Q: What does r2SCAN+rVV10 give for SrPb2Br6 (R-3m)?
A: The nearest neighbours (Sr–Br) is 3.03 Å and the nearest neighbours (Pb–Br) is 3.05 Å.

Task: estimate the r²SCAN result for Al2Pt2Ca (P4/nmm, #129).
Answer: nearest neighbours (Pt–Al) 2.50 Å and nearest neighbours (Ca–Pt) 3.18 Å

Task: estimate the r²SCAN result for Cu3S2 (Cm, #8).
Answer: nearest neighbours (Cu–S) 2.23 Å

Q: What does r2SCAN+rVV10 give for CdLi6I8 (Fm-3m, #225)?
A: The nearest neighbours (Cd–I) is 2.99 Å and the nearest neighbours (Li–I) is 2.99 Å.

Q: What does r2SCAN+rVV10 give for LaY2Te3 (P-3m1)?
A: The nearest neighbours (Y–Te) is 3.06 Å and the nearest neighbours (La–Te) is 3.22 Å.

Q: What does r2SCAN+rVV10 give for PtNb2Se6 (C2/m, #12)?
A: The nearest neighbours (Pt–Se) is 2.51 Å and the nearest neighbours (Nb–Se) is 2.58 Å.

Q: What does r2SCAN+U give for PuSr2Cs2O6 (C2/m, #12)?
A: The nearest neighbours (Pu–O) is 2.09 Å, the nearest neighbours (Sr–O) is 2.50 Å and the nearest neighbours (Cs–O) is 3.02 Å.

Q: What does r²SCAN give for In8CoY2 (P4/mmm, #123)?
A: The nearest neighbours (Co–In) is 2.70 Å, the nearest neighbours (In–In) is 2.86 Å and the nearest neighbours (Y–In) is 3.22 Å.

Task: estimate the r²SCAN result for Al5Ru6Mn (Cmmm, #65).
Answer: nearest neighbours (Mn–Ru) 2.57 Å and nearest neighbours (Ru–Al) 2.57 Å

Q: What does r²SCAN give for pyrochlore Ti2Tm2O7?
A: The nearest neighbours (Ti–O) is 1.95 Å and the nearest neighbours (Tm–O) is 2.16 Å.

Task: estimate the r²SCAN result for MoTi4Se4 (I4/m, #87).
Answer: nearest neighbours (Ti–Se) 2.60 Å and nearest neighbours (Mo–Se) 2.71 Å

Task: estimate the r2SCAN+rVV10 result for NpBaNa2Br8 (P2/m, #10).
Answer: nearest neighbours (Np–Br) 2.76 Å, nearest neighbours (Na–Br) 2.85 Å and nearest neighbours (Ba–Br) 3.07 Å

Q: What does r²SCAN give for NbTi2Si6 (C222, #21)?
A: The nearest neighbours (Si–Si) is 2.53 Å, the nearest neighbours (Ti–Si) is 2.58 Å and the nearest neighbours (Nb–Si) is 2.62 Å.

Task: estimate the r2SCAN+rVV10 result for Sr4P2IBr (R-3m).
Answer: nearest neighbours (Sr–P) 3.00 Å, nearest neighbours (Sr–Br) 3.34 Å and nearest neighbours (Sr–I) 3.51 Å

Q: What does r²SCAN give for PdLaP (P6_3/mmc, #194)?
A: The nearest neighbours (Pd–P) is 2.47 Å and the nearest neighbours (La–Pd) is 3.18 Å.

Q: What does r²SCAN give for SnFe3 (I4/mmm, #139)?
A: The nearest neighbours (Fe–Fe) is 2.65 Å and the nearest neighbours (Fe–Sn) is 2.65 Å.

Q: What does r²SCAN give for TaNb14In (P4/mmm)?
A: The nearest neighbours (Nb–Nb) is 2.80 Å, the nearest neighbours (Ta–Nb) is 2.85 Å and the nearest neighbours (Nb–In) is 2.95 Å.

Q: What does r²SCAN give for AlB2-type GdB2?
A: The nearest neighbours (B–B) is 1.90 Å and the nearest neighbours (Gd–B) is 2.75 Å.

Q: What does r2SCAN+U give for MoNaRb2OF5 (Fmm2, #42)?
A: The nearest neighbours (Mo–O) is 1.80 Å, the nearest neighbours (Mo–F) is 2.00 Å, the nearest neighbours (Na–F) is 2.27 Å and the nearest neighbours (Rb–F) is 2.97 Å.

Q: What does r²SCAN give for Ru2CoSc3 (P4/mmm, #123)?
A: The nearest neighbours (Sc–Co) is 2.74 Å and the nearest neighbours (Sc–Ru) is 2.74 Å.

Q: What does r²SCAN give for MnCu4Au (F-43m)?
A: The nearest neighbours (Cu–Cu) is 2.41 Å, the nearest neighbours (Cu–Au) is 2.83 Å and the nearest neighbours (Mn–Cu) is 2.83 Å.

Q: What does r2SCAN+rVV10 give for CeScI4 (P2/m)?
A: The nearest neighbours (Sc–I) is 2.97 Å and the nearest neighbours (Ce–I) is 3.18 Å.

Q: What does r2SCAN+U give for U2YBa3O9 (Cm, #8)?
A: The nearest neighbours (U–O) is 2.11 Å, the nearest neighbours (Y–O) is 2.22 Å and the nearest neighbours (Ba–O) is 2.72 Å.

Task: estimate the r²SCAN result for PdY5Se4 (C2/m, #12).
Answer: nearest neighbours (Y–Pd) 2.80 Å and nearest neighbours (Y–Se) 2.88 Å

Q: What does r2SCAN+rVV10 give for Fr2TlScCl6 (Fm-3m)?
A: The nearest neighbours (Sc–Cl) is 2.48 Å, the nearest neighbours (Tl–Cl) is 3.01 Å and the nearest neighbours (Fr–Cl) is 3.89 Å.

Q: What does r²SCAN give for NdCuSe2 (P21/c)?
A: The nearest neighbours (Cu–Se) is 2.45 Å and the nearest neighbours (Nd–Se) is 2.94 Å.

Task: estimate the r²SCAN result for Ge2ON2 (Imm2).
Answer: nearest neighbours (Ge–O) 1.76 Å and nearest neighbours (Ge–N) 1.83 Å

Task: estimate the r²SCAN result for GaZn2CuSc4 (R-3m, #166).
Answer: nearest neighbours (Sc–Cu) 2.81 Å, nearest neighbours (Sc–Zn) 2.81 Å and nearest neighbours (Sc–Ga) 2.88 Å

Q: What does r²SCAN give for RhRuSrSi2 (I-4m2, #119)?
A: The nearest neighbours (Rh–Si) is 2.37 Å, the nearest neighbours (Ru–Si) is 2.37 Å and the nearest neighbours (Sr–Si) is 3.30 Å.

Q: What does r²SCAN give for NbRuRhZn (F-43m)?
A: The nearest neighbours (Nb–Rh) is 2.66 Å, the nearest neighbours (Nb–Ru) is 2.66 Å and the nearest neighbours (Ru–Zn) is 2.66 Å.

Q: What does r²SCAN give for HfMg2Sc3 (P4/mmm, #123)?
A: The nearest neighbours (Sc–Hf) is 3.15 Å and the nearest neighbours (Sc–Mg) is 3.18 Å.

Task: estimate the r²SCAN result for AlZn4Ni5 (P4/mmm, #123).
Answer: nearest neighbours (Ni–Al) 2.46 Å and nearest neighbours (Ni–Zn) 2.48 Å